Simulation summary

Cs₃NaCr₂Br₉ (P3̄m1)
functional: r2SCAN+U+rVV10
energy of formation: -1.54 eV/atom

NaTlCd₂Br₆ (C2/c)
functional: r2SCAN+rVV10
energy above hull: 99 meV/atom
cohesive energy: 2.60 eV/atom
density: 4.48 g/cm³
formation energy with spin-orbit coupling: -1.072 eV/atom